First-principles data

| formula | symmetry | system | method | remark | result |
|---|---|---|---|---|---|
| cubic MgAuCuSn | F-43m, no. 216 | - | DFT (PBEsol) | doubtful: the cell is unstable against strain in DFT | stiffness matrix element C11 77.16 GPa; stiffness matrix element C12 95.37 GPa; stiffness matrix element C44 13.78 GPa |
| Y3Si5 on top of Si (001), with W segregated at the interface | - | - | r2SCAN meta-GGA | - | interfacial energy 1.22 J/m² |
| Y2CdCl8 | C2/m | - | r²SCAN+rVV10 | - | layer exfoliation energy 12.1 meV/Å^2; exfoliation energy 50 meV atom⁻¹; single-layer ionization energy (IE) 7.88 eV; electron affinity (EA) of a single layer 3.61 eV |
| Ir3Ge2 | Cmcm | - | r2SCAN meta-GGA | - | orbital-resolved DOS at E_F for Ir 5d (eV⁻¹ per Ir atom) 0.39; orbital-resolved DOS at E_F for Ge 4s (eV⁻¹ per Ge atom) 0.016; orbital-resolved DOS at E_F for Ge 4p (eV⁻¹ per Ge atom) 0.10 |
| HgBeSe2 | I-42d | holes | HSE06 + SOC | - | Seebeck coefficient at 600 K and a carrier concentration of 1e+18 cm⁻³ 604 μV K⁻¹; Seebeck coefficient at 600 K and a carrier concentration of 1e+19 cm⁻³ 407 μV K⁻¹; Seebeck coefficient at 600 K and a carrier concentration of 1e+20 cm⁻³ 223 μV K⁻¹; Seebeck coefficient at 600 K and a carrier concentration of 1e+21 cm⁻³ 91 μV K⁻¹ |
| monoclinic Pb5CdSe6(010) | C2/m, no. 12 | 12.8 Å thick film | r2SCAN meta-GGA | - | surface energy σ 0.34 J/m² |
| triclinic Sr2In4O7N | P1, no. 1 | closely spaced dopants | vdW-DF-C09 | - | cell spin magnetic moment 2 μ_B; maximum local spin moment 0.718 μ_B |
| monoclinic HfNb8(203) | C2/m, no. 12 | terminated by HfNb8 over HfNb8 | r2SCAN meta-GGA | - | out-of-plane displacement of outer hafnium atoms (positive away from the slab centre) 0.04 Å |
| orthorhombic ZrTi4In | Cmmm, no. 65 | - | r2SCAN meta-GGA | - | shear elastic modulus 40.8 GPa; modulus of elasticity in tension 108 GPa; Poisson ratio 0.32; mass density 5.80 g/cm³; hydrostatic bulk modulus 100 GPa; universal anisotropy index A^U 3.4 |
| monoclinic LiCuCo3O8 | C2/m, no. 12 | - | r²SCAN+U | - | saturation magnetic polarisation J_s 0.088 T; spin polarisation at the Fermi level -100 % |
| CuNiF6 | R-3 | - | r²SCAN+U | - | compression modulus 46 GPa |
| tetragonal HfPt4Cu3 | I4/mmm, no. 139 | - | r2SCAN meta-GGA | - | asymmetry parameter of the electric field gradient at Hf 0.00 |